Within r2SCAN, full-Heusler Pd2LiGe is found to have a unit cell volume (Z = 4) of 218.9 Å³.
Within HSE06+D3, rhombohedral Sn3Cd2S8 in R-3m is found to have a unit cell volume (hexagonal axes) of 870.1 Å³ and a number of atoms in the cell of 39.
Within HSEsol, monoclinic Ge5Se4S in C2/m is found to have a unit cell volume of 419.8 Å³ and a number of formula units Z of 2.
Within PBE, InAuPdGe in P3m1 is found to have a unit cell volume (4 atoms) of 80.68 Å³ and a volume per atom of 20.17 Å³.
rhombohedral BiCdO3 in R3 was studied in PBEsol, where its unit cell volume (hexagonal axes) equals 430.4 Å³ and its number of atoms in the cell equals 30.
Within PBEsol, tetragonal Al2Ag2La in I4/mmm is found to have a unit cell volume (10 atoms) of 209.0 Å³ and a volume per atom of 20.90 Å³.
Within r2SCAN+U, triclinic Pu2Ba3NaO9 in P1 is found to have a unit cell volume of 242.2 Å³ and a number of atoms in the cell of 15.
triclinic CsPO2Se in P-1 was studied in r2SCAN+rVV10, where its unit cell volume (Z = 4) equals 478.4 Å³.